Simulation summary

Crystal & Space group & Case & Theory & Remark & Maximum zone-center phonon frequency (no LO-TO splitting) [cm-1] \\
\hline
monoclinic Na3NpO4(OH)2·2H2O & P2_1/c & - & r²SCAN & without LO-TO splitting & 3491 \\
tetragonal MgAg2SnTe4 & I-4 & +2.4% [100] uniaxial strain & MACE-MPA-0 (machine-learned potential) & without LO-TO splitting & 218 \\